Computed values

Within r²SCAN, LaPtAl (Pnma) is found to have an isochoric heat capacity (50 K) of 31.5 J/(mol K), an isochoric heat capacity (100 K) of 53.1 J/(mol K), an isochoric heat capacity (200 K) of 67.5 J/(mol K), an isochoric heat capacity (298 K) of 71.4 J/(mol K), an isochoric heat capacity (600 K) of 73.8 J/(mol K) and an isochoric heat capacity (1000 K) of 74.4 J/(mol K).

Within r²SCAN+rVV10, PtTe2S6 (C2/m) is found to have an isochoric heat capacity (50 K) of 53.1 J/(mol K), an isochoric heat capacity (100 K) of 118.8 J/(mol K), an isochoric heat capacity (200 K) of 183.6 J/(mol K), an isochoric heat capacity (298 K) of 204.3 J/(mol K), an isochoric heat capacity (600 K) of 218.7 J/(mol K) and an isochoric heat capacity (1000 K) of 222.3 J/(mol K).

Pd2ZrO6 (P-31m, #162) was studied in r²SCAN, where its isochoric heat capacity (50 K) equals 16.2 J/(mol K), its isochoric heat capacity (100 K) equals 55.8 J/(mol K), its isochoric heat capacity (200 K) equals 124.2 J/(mol K), its isochoric heat capacity (298 K) equals 164.7 J/(mol K), its isochoric heat capacity (600 K) equals 206.1 J/(mol K) and its isochoric heat capacity (1000 K) equals 217.8 J/(mol K).

Within r²SCAN, Ag6GeO4(SeO4) (I41/amd, #141) is found to have an isochoric heat capacity (50 K) of 120 J/(mol K), an isochoric heat capacity (100 K) of 202 J/(mol K), an isochoric heat capacity (200 K) of 283 J/(mol K), an isochoric heat capacity (298 K) of 326 J/(mol K), an isochoric heat capacity (600 K) of 374 J/(mol K) and an isochoric heat capacity (1000 K) of 390 J/(mol K).

Within r²SCAN+rVV10, Ba2GeSe4 (Ama2, #40) is found to have an isochoric heat capacity (50 K) of 81.9 J/(mol K), an isochoric heat capacity (100 K) of 131.6 J/(mol K), an isochoric heat capacity (200 K) of 160.3 J/(mol K), an isochoric heat capacity (298 K) of 168.0 J/(mol K), an isochoric heat capacity (600 K) of 172.9 J/(mol K) and an isochoric heat capacity (1000 K) of 174.3 J/(mol K).

Hg2Mn3O8 (C2/m, #12) was studied in r²SCAN+U, where its isochoric heat capacity (50 K) equals 44 J/(mol K), its isochoric heat capacity (100 K) equals 94 J/(mol K), its isochoric heat capacity (200 K) equals 187 J/(mol K), its isochoric heat capacity (298 K) equals 243 J/(mol K), its isochoric heat capacity (600 K) equals 299 J/(mol K) and its isochoric heat capacity (1000 K) equals 315 J/(mol K).

GdZnPO (R-3m, #166) was studied in r²SCAN, where its isochoric heat capacity (50 K) equals 21.6 J/(mol K), its isochoric heat capacity (100 K) equals 48.4 J/(mol K), its isochoric heat capacity (200 K) equals 77.2 J/(mol K), its isochoric heat capacity (298 K) equals 88.0 J/(mol K), its isochoric heat capacity (600 K) equals 96.4 J/(mol K) and its isochoric heat capacity (1000 K) equals 98.4 J/(mol K).

MgCd4O5 (I-4) was studied in r²SCAN, where its isochoric heat capacity (50 K) equals 59 J/(mol K), its isochoric heat capacity (100 K) equals 103 J/(mol K), its isochoric heat capacity (200 K) equals 172 J/(mol K), its isochoric heat capacity (298 K) equals 206 J/(mol K), its isochoric heat capacity (600 K) equals 237 J/(mol K) and its isochoric heat capacity (1000 K) equals 245 J/(mol K).

SmSI (R-3m, #166) was studied in r²SCAN+rVV10, where its isochoric heat capacity (50 K) equals 32.7 J/(mol K), its isochoric heat capacity (100 K) equals 52.5 J/(mol K), its isochoric heat capacity (200 K) equals 66.9 J/(mol K), its isochoric heat capacity (298 K) equals 70.8 J/(mol K), its isochoric heat capacity (600 K) equals 73.8 J/(mol K) and its isochoric heat capacity (1000 K) equals 74.4 J/(mol K).

Within r²SCAN, Ta3Sb(PO4)6 (R3, #146) is found to have an isochoric heat capacity (50 K) of 102 J/(mol K), an isochoric heat capacity (100 K) of 238 J/(mol K), an isochoric heat capacity (200 K) of 428 J/(mol K), an isochoric heat capacity (298 K) of 551 J/(mol K), an isochoric heat capacity (600 K) of 731 J/(mol K) and an isochoric heat capacity (1000 K) of 799 J/(mol K).

When InSb (zincblende, F-43m) is measured, the heat capacity is 49.2 J/(mol K) (300 K). wurtzite indium antimonide (InSb) (P63mc, #186) was studied in r²SCAN+rVV10, where its isochoric heat capacity (50 K) equals 23.2 J/(mol K), its isochoric heat capacity (100 K) equals 38.4 J/(mol K), its isochoric heat capacity (200 K) equals 46.4 J/(mol K), its isochoric heat capacity (298 K) equals 48.2 J/(mol K), its isochoric heat capacity (600 K) equals 49.4 J/(mol K) and its isochoric heat capacity (1000 K) equals 49.8 J/(mol K).

Sr2Cu2S3 (C2/m) was studied in r²SCAN, where its isochoric heat capacity (50 K) equals 56.7 J/(mol K), its isochoric heat capacity (100 K) equals 112.0 J/(mol K), its isochoric heat capacity (200 K) equals 152.6 J/(mol K), its isochoric heat capacity (298 K) equals 163.8 J/(mol K), its isochoric heat capacity (600 K) equals 171.5 J/(mol K) and its isochoric heat capacity (1000 K) equals 173.6 J/(mol K).